Computed values

- Mn16O31Se in Cm: HSE06 hybrid DFT formation energy per atom -1.51 eV per atom